At the HSE06 + SOC level, the GaN/InAlN (In fraction 0.375) heterojunction, (0001) orientation, at the in-plane lattice constant of ZnO shows a calculated band gap Eg of GaN of 3.04 eV and a calculated band gap Eg of In0.375Al0.625N of 2.84 eV.